DFT results

1. AsMn4RbSe3 (Amm2, No. 38): r2SCAN+rVV10 net moment 0.00 μB/formula unit
2. Cu2Te4TiTl2 (C2/m, No. 12): r2SCAN+rVV10 net moment per formula unit 0.00 μB
3. AsCaIr2Si (P4/nmm, No. 129): r²SCAN magnetic moment 0.00 μB/formula unit
4. Mn2Pd5Pt (P4/mmm, No. 123): PBEsol (remark: another spin order may be lower) total magnetic moment 8.58 μB per formula unit
5. KP (P212121, No. 19): r2SCAN+rVV10 net magnetic moment 0.00 μB/formula unit
6. Cu4InMg (F-43m, No. 216): PBEsol magnetic moment 0.00 μB per formula unit
7. CsFeTe2 (C2/c, No. 15): HSE06 magnetic moment 0.00 μB/formula unit
8. NiCr2O4 (Fd-3m): MS2 magnetic moment 0.00 μB per formula unit
9. RbAg4Sb2 (R-3m): r²SCAN magnetic moment 0.00 μB per formula unit
10. V2AlZn5 (C222): WC (remark: another spin order may be lower) total spin moment 4.89 μB per formula unit
11. Lu2PtSn (Fm-3m, No. 225): PBE magnetic moment per formula unit 0.00 μB
12. Y2CoTi2N5 (C2/c): r²SCAN total spin moment 0.00 μB/formula unit